Computed values

Compound	Space group	Theory	Cell volume V (40 atoms) [Å³]
Ca1 Co1 Ni1 Si2	#74	r²SCAN	595.7